First-principles data

Crystal & Space group & Theory & Result \\
\hline
Ca$_{6}$FeN$_{5}$ & P6$_{3}$/mcm & r2SCAN & vibrational entropy at 50 K 14 J/(mol K); vibrational entropy at 100 K 65 J/(mol K); vibrational entropy at 200 K 180 J/(mol K); vibrational entropy at 298 K 272 J/(mol K); vibrational entropy at 600 K 462 J/(mol K); vibrational entropy at 1000 K 610 J/(mol K) \\
Cu$_{2}$InS$_{3}$ & Cc & r2SCAN & energy above hull (E$_{hull}$) 0.0 meV/atom; atomization energy per atom 3.71 eV atom⁻¹; total DOS at the Fermi energy 0.49 per eV per atom; bare Sommerfeld coefficient 6.90 mJ/(mol K²); volumetric mass density 4.72 g/cm³ \\
Sr$_{2}$Mg$_{4}$Zn$_{3}$Ga & P$\bar{4}$m2 & r2SCAN & energy above hull (E$_{hull}$) 80 meV/atom; atomization energy per atom 1.92 eV atom⁻¹; total DOS at the Fermi energy 0.59 per eV per atom; bare Sommerfeld coefficient 13.9 mJ/(mol K²); volumetric mass density 3.66 g/cm³ \\
Ga4P2AsSb & I-4 & PBEsol & lowest optical phonon frequency at Γ (imaginary shown as negative) 73.29 cm⁻¹; directionally averaged linear coefficient of thermal expansion (CTE) at 300 K 5.473 ppm/K; heat-capacity-weighted average of the mode Grüneisen parameters at 300 K 0.696; isobaric heat capacity C$_{p}$ at T = 300 K 182.64 J/(mol K); S_298.15 248.48 J/(mol K) \\
pyrochlore Cd$_{2}$Os$_{2}$O$_{7}$ & - & r2SCAN & vibrational entropy at 50 K 22 J/(mol K); vibrational entropy at 100 K 73 J/(mol K); vibrational entropy at 200 K 169 J/(mol K); vibrational entropy at 298 K 249 J/(mol K); vibrational entropy at 600 K 416 J/(mol K); vibrational entropy at 1000 K 549 J/(mol K) \\
Zr3Ti3MgSe2 & P-62m & PBEsol+DMFT & electronic specific-heat coefficient γ 9.612 mJ/(mol K²) \\
Ni2S2ClI & Pmm2 & PBEsol+DMFT & electronic specific-heat coefficient γ 13.686 mJ/(mol K²) \\
Ti4LiAg & P4/mmm & PBEsol+DMFT & electronic specific-heat coefficient γ 10.950 mJ/(mol K²) \\